Computed values

With HSE, we obtain for the (10-1) surface of Nd2CoMnO6 (P21/c) (ending in O over O, O and Nd2CoMn, from the bulk band edges) (remark: 4f levels left out) a surface electron affinity of 3.61 eV. With r²SCAN, we obtain for a (0001)-oriented surface of hexagonal As3FO12Sr5 (P63/m) (top layer a half-occupied layer of Sr, then 3 O, from the bulk band edges) a surface electron affinity of 1.22 eV. Calculations on the (110) surface of La3MoO7 (Cmcm) (ending in half a plane of O over 3 O, from the bulk band edges) with HSE yield a surface electron affinity of 3.36 eV. Calculations on a (100)-oriented surface of AlNaO6Si2 jadeite (top layer a half-occupied layer of NaAl, then O, from the bulk band edges) with HSE yield a surface electron affinity of -1.05 eV.